Task: estimate the r2SCAN result for AuZn2 (Fm-3m).
Answer: volume of the unit cell (Z = 4) 217.8 Å³ and volume per atom 18.15 Å³

Q: What does PET-OMat-S (machine-learned potential) give for AgSe (F4̄3m)?
A: The unit-cell volume (Z = 4) is 212.4 Å³ and the volume per atom is 26.55 Å³.

Task: estimate the r2SCAN result for RuNbSi (Pnma).
Answer: conventional cell volume (12 atoms) 176.9 Å³

Task: estimate the r2SCAN result for Ti₄CO (I4₁md).
Answer: unit cell volume 302.4 Å³ and number of formula units Z 4

Task: estimate the WC result for RbICl₂ (P6₃/mmc).
Answer: unit cell volume 366.2 Å³ and number of atoms in the cell 8

Q: What does r²SCAN+SOC give for YPdAg4 (F-43m)?
A: The unit cell volume (Z = 4) is 451.7 Å³ and the volume per atom is 18.82 Å³.

Task: estimate the SevenNet-0 (machine-learned potential) result for Al₅Zn₂ (C2/m).
Answer: unit cell volume 226.9 Å³ and number of atoms in the cell 14

Task: estimate the rSCAN result for LiNbO3-type SnMgO₃.
Answer: cell volume (hexagonal axes, 30 atoms) 331.1 Å³ and volume per atom 11.04 Å³